Simulation summary

| compound | symmetry | theory | result |
|---|---|---|---|
| Ba$_2$MnSi$_2$O$_7$Cl | P4bm, tetragonal | r2SCAN+U | electric field gradient V$_{zz}$ at Ba -9.28 ×10²¹ V/m²; η$_Q$(Ba) 0.57; abs(C$_Q$) for Ba 52.9 MHz; highest Ba NQR frequency 27.8 MHz; electric field gradient V$_{zz}$ at Mn 2.86 ×10²¹ V/m²; η$_Q$(Mn) 0.00 |
| CaAg$_2$In$_5$ | Immm, orthorhombic | r²SCAN | electric field gradient V$_{zz}$ at Ca 1.63 ×10²¹ V/m²; η$_Q$(Ca) 0.07; abs(C$_Q$) for Ca 1.60 MHz; highest Ca NQR frequency 0.343 MHz; electric field gradient V$_{zz}$ at Ag -3.25 ×10²¹ V/m²; η$_Q$(Ag) 0.84 |
| V$_3$RhN | Pm$\bar{3}$m, cubic | r²SCAN | electric field gradient V$_{zz}$ at N -0.03 ×10²¹ V/m² |
| Na2LiHgF6 | P1 | r²SCAN | electric field gradient V$_{zz}$ at Li -0.191 ×10²¹ V/m²; η$_Q$(Li) 0.07; abs(C$_Q$) for Li 0.185 MHz; highest Li NQR frequency 0.092 MHz |
| LaPdCuSi$_2$ | I$\bar{4}$m2, tetragonal | r²SCAN | electric field gradient V$_{zz}$ at Si 1.81 ×10²¹ V/m²; η$_Q$(Si) 0.19 |
| Sc$_5$Pd$_2$ | Cccm, orthorhombic | r²SCAN | electric field gradient V$_{zz}$ at Pd 11.2 ×10²¹ V/m²; η$_Q$(Pd) 0.67; abs(C$_Q$) for Pd 178 MHz; highest Pd NQR frequency 49.9 MHz |
| Sc$_2$PtAl | P4/mmm, tetragonal | r²SCAN | electric field gradient V$_{zz}$ at Sc 0.70 ×10²¹ V/m²; η$_Q$(Sc) 0.00; abs(C$_Q$) for Sc 3.72 MHz; highest Sc NQR frequency 0.797 MHz; electric field gradient V$_{zz}$ at Al 0.48 ×10²¹ V/m²; η$_Q$(Al) 0.00 |
| Ba$_3$MgW$_2$O$_9$ | C2, monoclinic | r2SCAN+U | electric field gradient V$_{zz}$ at Mg -0.156 ×10²¹ V/m²; η$_Q$(Mg) 0.61; abs(C$_Q$) for Mg 0.749 MHz; highest Mg NQR frequency 0.211 MHz; electric field gradient V$_{zz}$ at W -7.67 ×10²¹ V/m²; η$_Q$(W) 0.49 |